First-principles data

At the r2SCAN level, strontium zinc germanide (SrZnGe) [P6_3/mmc] shows a stiffness matrix element C11 of 128 GPa, a stiffness matrix element C12 of 26.8 GPa, a stiffness matrix element C13 of 21.1 GPa, a stiffness matrix element C33 of 81.0 GPa and a stiffness matrix element C44 of 29.9 GPa.